Formula & Space group & System & Method & Sommerfeld parameter γ [mJ/(mol K²)] \\
\hline
tetragonal BFeSr & P4/nmm & (100)-oriented surface, 7.4 Å slab & PBEsol+DMFT & 13.950 \\
trigonal Ba₃O₉TaTi₂ & P-3m1 & - & PBEsol+DMFT & 14.06 \\
NiIrPt & Imma & at 4.5 GPa & PBEsol+DMFT & 13.089 \\
TiNi4Al5 & P4/mmm & - & PBEsol+DMFT & 13.39 \\